Computed values

1. hexagonal Pt3Mo (P63/mmc): r2SCAN crystal density 18.55 g/cc, average distance from each atom to its closest neighbor 2.707 angstrom, cell parameter a 5.526 angstrom, lattice constant c 4.613 angstrom, minimum distance from Pt to any other atom 2.688 angstrom
2. orthorhombic Mo4Nb2Si5 (Ibam): r2SCAN Nb 4d partial density of states at the Fermi level per eV per Nb atom 1.00, Mo 4d partial density of states at the Fermi level per eV per Mo atom 0.93, Si 3p partial density of states at the Fermi level per eV per Si atom 0.087
3. orthorhombic HgMgTe2 (Pmn21): rSCAN harmonic average of the effective mass of holes over crystal directions 0.206 m0
4. monoclinic Rh6Fe5V (P2/m): r2SCAN plasma frequency 3.58 eV, Fermi-surface rms average of v_F 3.25 ×10⁵ m/s, ρ·λ 16.3 ×10⁻¹⁶ Ω m², lowest plasma frequency ω_p 2.91 eV, maximum Drude plasma frequency 4.09 eV, ρ × λ (best axis) 13.3 ×10⁻¹⁶ Ω m²
5. cubic U3PaRb4S12 (Im-3m): r2SCAN+rVV10 electron band mass 4.70 m0
6. AgAlP2Se5S (P1): SevenNet-0+D3(BJ) (machine-learned potential) lowest q = 0 optical phonon frequency ν_opt (minus sign if imaginary) 39.34 cm^-1
7. triclinic MgCrVP2O10H2 (P-1): r2SCAN+U abs(C_Q) for Cr 4.38 MHz, highest zero-field quadrupole resonance frequency of the Cr nuclei 2.50 MHz, zz component of the V electric-field-gradient tensor in its principal axis system -8.12 ×10²¹ V/m², EFG asymmetry parameter η at the V site 0.34, abs(C_Q) for V 10.2 MHz, highest zero-field quadrupole resonance frequency of the V nuclei 2.16 MHz
8. orthorhombic PbTlI3 (Cmcm), holes: HSE06 + SOC thermopower at 300 K for a doping level of 1e+18 cm⁻³ 543 μV K⁻¹, thermopower at 300 K for a doping level of 1e+19 cm⁻³ 350 μV K⁻¹, thermopower at 300 K for a doping level of 1e+20 cm⁻³ 180 μV K⁻¹, thermopower at 300 K for a doping level of 1e+21 cm⁻³ 49 μV K⁻¹